In the lab, ZnS (F-43m) shows a Debye temperature of 315 K (zincblende). When zinc-blende ZnS is calculated with HSE06, the Debye temperature is 359 K.
When Co3ZnC (Pm-3m) is calculated with r2SCAN (remark: metallic, and in good metals electrons carry most of the heat), the Debye temperature is 515 K and the minimum lattice thermal conductivity is 1.5 W/(m K).
Experimentally, PtAs2 (Pa-3) has a Debye temperature of 325 K (approximate). We ran HSE06+D3 on pyrite-type PtAs2 and found that its Debye temperature is 406 K.